According to PET-OMat-S (machine-learned potential), Au3Hf2PtZr2 in I4mm has a unit cell volume (16 atoms) of 313.1 Å³.
According to DFT (r2SCAN), Ca2Ag3Al5 in P-4m2 has a cell volume (Z = 1) of 207.9 Å³.
At the MACE-MPA-0 (machine-learned potential) level, O16Sn7Zr in P1 shows a conventional cell volume (Z = 1) of 273.5 Å³.
According to rVV10+SOC, Al2PoS4 in I4/m has a cell volume (Z = 2) of 347.3 Å³.